According to r²SCAN, Al2InSb3 (space group P3m1, #156) (carriers: holes, per-atom: 0.05) has a r2SCAN superconducting transition temperature at a doping of 0.05 holes per atom of 0.0 K, a superconducting critical temperature Tc at a hole doping of 0.05 per atom (anisotropic theory, r2SCAN) of 0.0 K, an e-ph coupling parameter for 0.05 doped holes per atom using the r²SCAN functional of 0.23 and a logarithmic average phonon frequency ω_log at 0.05 holes per atom in r2SCAN of 11.0 meV.